Calculations on TiRuGe (Ima2) with HSE06 with spin–orbit coupling yield a Seebeck coefficient along c at zero doping and T = 300 K of 20 μV/K, a Seebeck coefficient along c at zero doping and T = 600 K of 38 μV/K and a Seebeck coefficient along c at zero doping and T = 900 K of 43 μV/K.
Calculations on In2Te2S (C2/m) with HSE06 with spin–orbit coupling yield a Seebeck coefficient α (undoped, direction of maximum σ, T = 900 K) of -501 μV/K, a Seebeck coefficient α without doping (second most conductive axis, T = 900 K) of -882 μV/K and a thermoelectric power of the undoped crystal along its least conducting principal axis at 900 K of 253 μV/K.
With r2SCAN with spin–orbit coupling, we obtain for half-Heusler NiErSb (remark: The undoped crystal's own electrons and holes change the coefficient by 10 μV/K or more up to 10¹⁹ per cm³ at 600 K and up to 10²⁰ at 900 K, and the second set's often at heavier doping and lower temperature too. Those values hang on the gap, and on giving electrons and holes the same relaxation time. In the DFT code and without spin-orbit coupling, HSE06 gives these bands a gap of 0.42 eV) a Seebeck coefficient at zero doping and T = 300 K of 144 μV/K, a Seebeck coefficient at zero doping and T = 600 K of 61 μV/K and a Seebeck coefficient at zero doping and T = 900 K of 29 μV/K.
With HSE06 with spin–orbit coupling, we obtain for InCa2N (Cmcm) a Seebeck coefficient along c at zero doping and T = 300 K of 17 μV/K, a Seebeck coefficient along c at zero doping and T = 600 K of 20 μV/K and a Seebeck coefficient along c at zero doping and T = 900 K of 18 μV/K.
With r2SCAN with spin–orbit coupling, we obtain for K2Mg5Sn3 (I4/mmm) (remark: The undoped crystal's own electrons and holes change the coefficient by 10 μV/K or more up to 10²¹ per cm³ at 300 K, up to 10²¹ at 600 K and up to 10²¹ at 900 K, and the second set's often at heavier doping and lower temperature too. Those values, of which some even have their sign reversed, hang on the overlap, and on giving electrons and holes the same relaxation time. r2SCAN can close a real gap. HSE06 gives these bands no gap) a thermopower S (undoped, a direction, 300 K) of -1 μV/K, a thermopower S (undoped, a direction, 600 K) of -31 μV/K, a thermopower S (undoped, a direction, 900 K) of -47 μV/K, a Seebeck coefficient along c at zero doping and T = 300 K of 66 μV/K and a Seebeck coefficient along c at zero doping and T = 600 K of 49 μV/K.
Calculations on InSb2Se (C2/m) with r2SCAN with spin–orbit coupling (remark: The undoped crystal's own electrons and holes change the coefficient by 10 μV/K or more up to 10¹⁹ per cm³ at 300 K, up to 10²⁰ at 600 K and up to 10²⁰ at 900 K, and the second set's often at heavier doping and lower temperature too. Those values hang on the overlap, and on giving electrons and holes the same relaxation time. r2SCAN can close a real gap. HSE06 gives these bands a gap of 0.17 eV) yield a Seebeck coefficient α (undoped, direction of maximum σ, T = 300 K) of 44 μV/K, a Seebeck coefficient α (undoped, direction of maximum σ, T = 600 K) of 35 μV/K, a Seebeck coefficient α (undoped, direction of maximum σ, T = 900 K) of 27 μV/K, a Seebeck coefficient α without doping (second most conductive axis, T = 300 K) of -55 μV/K, a Seebeck coefficient α without doping (second most conductive axis, T = 600 K) of -42 μV/K and a Seebeck coefficient α without doping (second most conductive axis, T = 900 K) of -9 μV/K.
With r2SCAN with spin–orbit coupling, we obtain for BiSbTe3 (P2/m) (remark: The undoped crystal's own electrons and holes change the coefficient by 10 μV/K or more up to 10¹⁹ per cm³ at 300 K, up to 10²⁰ at 600 K and up to 10²⁰ at 900 K, and the second set's often at heavier doping and lower temperature too. Those values hang on the gap, and on giving electrons and holes the same relaxation time. r2SCAN usually makes a gap too narrow. HSE06 gives these bands a gap of 0.12 eV) a Seebeck coefficient α (undoped, direction of maximum σ, T = 300 K) of 53 μV/K, a Seebeck coefficient α (undoped, direction of maximum σ, T = 600 K) of 17 μV/K, a Seebeck coefficient α without doping (second most conductive axis, T = 300 K) of 58 μV/K and a Seebeck coefficient α without doping (second most conductive axis, T = 600 K) of 21 μV/K.
With HSE06, we obtain for SnCuDy (P63mc) a thermopower S (undoped, a direction, 300 K) of -10 μV/K, a thermopower S (undoped, a direction, 600 K) of -19 μV/K, a thermopower S (undoped, a direction, 900 K) of -25 μV/K, a Seebeck coefficient along c at zero doping and T = 300 K of -10 μV/K, a Seebeck coefficient along c at zero doping and T = 600 K of -20 μV/K and a Seebeck coefficient along c at zero doping and T = 900 K of -26 μV/K.
Calculations on C2H6Ag2N12 (C2/c) with r2SCAN with spin–orbit coupling (remark: The undoped crystal's own electrons and holes change the coefficient by 10 μV/K or more up to 10¹⁸ per cm³ at 600 K and up to 10¹⁹ at 900 K, and the second set's often at heavier doping and lower temperature too. Those values hang on the gap, and on giving electrons and holes the same relaxation time. r2SCAN usually makes a gap too narrow. HSE06 gives these bands a gap of 1.70 eV) yield a Seebeck coefficient at zero doping and T = 600 K of 584 μV/K and a Seebeck coefficient at zero doping and T = 900 K of 430 μV/K.
Calculations on Ag2ZnSiSe4 (I-4) with r2SCAN with spin–orbit coupling yield a Seebeck coefficient at zero doping and T = 900 K of -581 μV/K.
Calculations on Ge3SeS2 (P21/m) with r2SCAN with spin–orbit coupling (remark: The undoped crystal's own electrons and holes change the coefficient by 10 μV/K or more up to 10¹⁸ per cm³ at 600 K and up to 10¹⁹ at 900 K, and the second set's often at heavier doping and lower temperature too. Those values, of which some even have their sign reversed, hang on the gap, and on giving electrons and holes the same relaxation time. r2SCAN usually makes a gap too narrow. HSE06 gives these bands a gap of 0.88 eV) yield a Seebeck coefficient at zero doping and T = 300 K of -599 μV/K, a Seebeck coefficient at zero doping and T = 600 K of -311 μV/K and a Seebeck coefficient at zero doping and T = 900 K of -217 μV/K.
Calculations on In2Cu2SeS3 (C2) with HSE06 with spin–orbit coupling yield a Seebeck coefficient α (undoped, direction of maximum σ, T = 600 K) of -618 μV/K, a Seebeck coefficient α (undoped, direction of maximum σ, T = 900 K) of -393 μV/K, a Seebeck coefficient α without doping (second most conductive axis, T = 600 K) of -599 μV/K, a Seebeck coefficient α without doping (second most conductive axis, T = 900 K) of -385 μV/K, a thermoelectric power of the undoped crystal along its least conducting principal axis at 600 K of -602 μV/K and a thermoelectric power of the undoped crystal along its least conducting principal axis at 900 K of -370 μV/K.
With r2SCAN with spin–orbit coupling, we obtain for GeP2S6 (R3) (remark: The undoped crystal's own electrons and holes change the coefficient by 10 μV/K or more up to 10¹⁸ per cm³ at 900 K, and the second set's often at heavier doping and lower temperature too. Those values hang on the gap, and on giving electrons and holes the same relaxation time. r2SCAN usually makes a gap too narrow. HSE06 gives these bands a gap of 1.79 eV) a Seebeck coefficient at zero doping and T = 600 K of -347 μV/K and a Seebeck coefficient at zero doping and T = 900 K of -148 μV/K.
Calculations on Zn3Sb2 (C2/m) with r2SCAN with spin–orbit coupling (remark: The undoped crystal's own electrons and holes change the coefficient by 10 μV/K or more up to 10²⁰ per cm³ at 300 K, up to 10²⁰ at 600 K and up to 10²⁰ at 900 K, and the second set's often at heavier doping and lower temperature too. Those values, of which some even have their sign reversed, hang on the overlap, and on giving electrons and holes the same relaxation time. r2SCAN can close a real gap. HSE06 gives these bands no gap) yield a Seebeck coefficient α (undoped, direction of maximum σ, T = 300 K) of -41 μV/K, a Seebeck coefficient α (undoped, direction of maximum σ, T = 600 K) of -43 μV/K, a Seebeck coefficient α (undoped, direction of maximum σ, T = 900 K) of -50 μV/K, a Seebeck coefficient α without doping (second most conductive axis, T = 300 K) of -22 μV/K, a Seebeck coefficient α without doping (second most conductive axis, T = 600 K) of -46 μV/K and a Seebeck coefficient α without doping (second most conductive axis, T = 900 K) of -52 μV/K.
Calculations on CuMgP (Pnma) with r2SCAN with spin–orbit coupling (remark: The undoped crystal's own electrons and holes change the coefficient by 10 μV/K or more up to 10¹⁸ per cm³ at 300 K, up to 10¹⁹ at 600 K and up to 10²⁰ at 900 K, and the second set's often at heavier doping and lower temperature too. Those values, of which some even have their sign reversed, hang on the gap, and on giving electrons and holes the same relaxation time. r2SCAN usually makes a gap too narrow. HSE06 gives these bands a gap of 0.50 eV) yield a Seebeck coefficient at zero doping and T = 300 K of 12 μV/K, a Seebeck coefficient at zero doping and T = 600 K of -3 μV/K and a Seebeck coefficient at zero doping and T = 900 K of -10 μV/K.
With HSE06 with spin–orbit coupling, we obtain for Hf3PN6 (Cmc21) a Seebeck coefficient at zero doping and T = 300 K of 1 μV/K, a Seebeck coefficient at zero doping and T = 600 K of 6 μV/K and a Seebeck coefficient at zero doping and T = 900 K of 10 μV/K.
With r2SCAN with spin–orbit coupling, we obtain for NbKS2 (P63/mmc) (remark: The undoped crystal's own electrons and holes change the coefficient by 10 μV/K or more up to 10¹⁸ per cm³ at 900 K, and the second set's often at heavier doping and lower temperature too. Those values hang on the gap, and on giving electrons and holes the same relaxation time. r2SCAN usually makes a gap too narrow. HSE06 gives these bands a gap of 1.29 eV) a thermopower S (undoped, a direction, 600 K) of 53 μV/K and a thermopower S (undoped, a direction, 900 K) of 30 μV/K.
With r2SCAN with spin–orbit coupling, we obtain for AsSe2 (C2/m) (remark: The undoped crystal's own electrons and holes change the coefficient by 10 μV/K or more up to 10¹⁹ per cm³ at 900 K, and the second set's often at heavier doping and lower temperature too. Those values hang on the gap, and on giving electrons and holes the same relaxation time. r2SCAN usually makes a gap too narrow. HSE06 gives these bands a gap of 1.06 eV) a Seebeck coefficient α (undoped, direction of maximum σ, T = 600 K) of 61 μV/K, a Seebeck coefficient α (undoped, direction of maximum σ, T = 900 K) of 34 μV/K, a Seebeck coefficient α without doping (second most conductive axis, T = 600 K) of 104 μV/K, a Seebeck coefficient α without doping (second most conductive axis, T = 900 K) of 87 μV/K, a thermoelectric power of the undoped crystal along its least conducting principal axis at 600 K of -712 μV/K and a thermoelectric power of the undoped crystal along its least conducting principal axis at 900 K of -487 μV/K.
Calculations on 6R-PbI2 with r2SCAN with spin–orbit coupling yield a Seebeck coefficient at zero doping and T = 900 K of -376 μV/K.
With HSE06 with spin–orbit coupling, we obtain for Ga2Te3 (Imm2) a thermopower S (undoped, a direction, 600 K) of -22 μV/K, a thermopower S (undoped, a direction, 900 K) of -11 μV/K, a Seebeck tensor component S_bb at 600 K without doping of -954 μV/K, a Seebeck tensor component S_bb at 900 K without doping of -736 μV/K, a Seebeck coefficient along c at zero doping and T = 600 K of -512 μV/K and a Seebeck coefficient along c at zero doping and T = 900 K of -390 μV/K.
With HSE06 with spin–orbit coupling, we obtain for MoWS4 (P-6m2) a thermopower S (undoped, a direction, 900 K) of -125 μV/K.
Calculations on Sr2MgBiP (Cmc21) with r2SCAN with spin–orbit coupling (remark: The undoped crystal's own electrons and holes change the coefficient by 10 μV/K or more up to 10¹⁸ per cm³ at 900 K, and the second set's often at heavier doping and lower temperature too. Those values hang on the gap, and on giving electrons and holes the same relaxation time. r2SCAN usually makes a gap too narrow. HSE06 gives these bands a gap of 0.95 eV) yield a thermopower S (undoped, a direction, 600 K) of -103 μV/K, a thermopower S (undoped, a direction, 900 K) of -130 μV/K, a Seebeck tensor component S_bb at 600 K without doping of 189 μV/K, a Seebeck tensor component S_bb at 900 K without doping of 131 μV/K and a Seebeck coefficient along c at zero doping and T = 600 K of 39 μV/K.
With HSE06 with spin–orbit coupling, we obtain for CuBaAs (P-6m2) a thermopower S (undoped, a direction, 600 K) of 317 μV/K, a thermopower S (undoped, a direction, 900 K) of 219 μV/K, a Seebeck coefficient along c at zero doping and T = 600 K of 19 μV/K and a Seebeck coefficient along c at zero doping and T = 900 K of -44 μV/K.
Calculations on LaSc3S6 (P21/m) with r2SCAN with spin–orbit coupling (remark: The undoped crystal's own electrons and holes change the coefficient by 10 μV/K or more up to 10¹⁸ per cm³ at 900 K, and the second set's often at heavier doping and lower temperature too. Those values hang on the gap, and on giving electrons and holes the same relaxation time. r2SCAN usually makes a gap too narrow. HSE06 gives these bands a gap of 1.45 eV) yield a Seebeck coefficient α (undoped, direction of maximum σ, T = 600 K) of 595 μV/K, a Seebeck coefficient α (undoped, direction of maximum σ, T = 900 K) of -244 μV/K, a Seebeck coefficient α without doping (second most conductive axis, T = 600 K) of -321 μV/K, a Seebeck coefficient α without doping (second most conductive axis, T = 900 K) of 392 μV/K, a thermoelectric power of the undoped crystal along its least conducting principal axis at 600 K of -112 μV/K and a thermoelectric power of the undoped crystal along its least conducting principal axis at 900 K of -27 μV/K.
With r2SCAN with spin–orbit coupling, we obtain for CdYb2Sb2 (Cmc21) (remark: The undoped crystal's own electrons and holes change the coefficient by 10 μV/K or more up to 10²¹ per cm³ at 300 K, up to 10²¹ at 600 K and up to 10²¹ at 900 K, and the second set's often at heavier doping and lower temperature too. Those values, of which some even have their sign reversed, hang on the overlap, and on giving electrons and holes the same relaxation time. r2SCAN can close a real gap. HSE06 gives these bands no gap; The holes are so heavy that they may hop rather than move in bands, which the calculation assumes) a thermopower S (undoped, a direction, 300 K) of -80 μV/K, a thermopower S (undoped, a direction, 600 K) of -67 μV/K, a thermopower S (undoped, a direction, 900 K) of -59 μV/K, a Seebeck tensor component S_bb at room temperature without doping of 7 μV/K, a Seebeck tensor component S_bb at 600 K without doping of -81 μV/K and a Seebeck tensor component S_bb at 900 K without doping of -142 μV/K.
With HSE06 with spin–orbit coupling, we obtain for MoP2 (Cmc21) a thermopower S (undoped, a direction, 300 K) of 7 μV/K, a thermopower S (undoped, a direction, 600 K) of 8 μV/K, a thermopower S (undoped, a direction, 900 K) of 7 μV/K, a Seebeck tensor component S_bb at room temperature without doping of -18 μV/K, a Seebeck tensor component S_bb at 600 K without doping of -33 μV/K and a Seebeck tensor component S_bb at 900 K without doping of -44 μV/K.
Calculations on BiLuO2 (R-3m) with HSE06 with spin–orbit coupling yield a thermopower S (undoped, a direction, 300 K) of 0 μV/K, a thermopower S (undoped, a direction, 600 K) of -1 μV/K, a thermopower S (undoped, a direction, 900 K) of -2 μV/K, a Seebeck coefficient along c at zero doping and T = 300 K of -21 μV/K, a Seebeck coefficient along c at zero doping and T = 600 K of -142 μV/K and a Seebeck coefficient along c at zero doping and T = 900 K of -204 μV/K.
With HSE06 with spin–orbit coupling, we obtain for PtLa2O4 (Cmce) a thermopower S (undoped, a direction, 900 K) of 1076 μV/K, a Seebeck tensor component S_bb at 900 K without doping of -514 μV/K and a Seebeck coefficient along c at zero doping and T = 900 K of -511 μV/K.
Calculations on ZnBi2O4 (C2/m) with r2SCAN with spin–orbit coupling yield a Seebeck coefficient at zero doping and T = 900 K of -582 μV/K.
Calculations on Tl3SbS3 (R3m) with HSE06 with spin–orbit coupling yield a thermopower S (undoped, a direction, 900 K) of -334 μV/K and a Seebeck coefficient along c at zero doping and T = 900 K of -356 μV/K.
With r2SCAN with spin–orbit coupling, we obtain for BiInPd2Zr2 (I-42d) (remark: The undoped crystal's own electrons and holes change the coefficient by 10 μV/K or more up to 10¹⁹ per cm³ at 600 K and up to 10²⁰ at 900 K, and the second set's often at heavier doping and lower temperature too. Those values, of which some even have their sign reversed, hang on the gap, and on giving electrons and holes the same relaxation time. HSE06 gives these bands a gap of 0.56 eV) a thermopower S (undoped, a direction, 300 K) of -196 μV/K, a thermopower S (undoped, a direction, 600 K) of -117 μV/K, a thermopower S (undoped, a direction, 900 K) of -102 μV/K, a Seebeck coefficient along c at zero doping and T = 300 K of -276 μV/K, a Seebeck coefficient along c at zero doping and T = 600 K of -190 μV/K and a Seebeck coefficient along c at zero doping and T = 900 K of -158 μV/K.
Calculations on Au2SrP4 (Fddd) with r2SCAN with spin–orbit coupling (remark: The undoped crystal's own electrons and holes change the coefficient by 10 μV/K or more up to 10¹⁸ per cm³ at 300 K, up to 10¹⁹ at 600 K and up to 10²⁰ at 900 K, and the second set's often at heavier doping and lower temperature too. Those values hang on the gap, and on giving electrons and holes the same relaxation time. r2SCAN usually makes a gap too narrow. HSE06 gives these bands a gap of 0.45 eV) yield a Seebeck coefficient along c at zero doping and T = 300 K of -510 μV/K, a Seebeck coefficient along c at zero doping and T = 600 K of -382 μV/K and a Seebeck coefficient along c at zero doping and T = 900 K of -330 μV/K.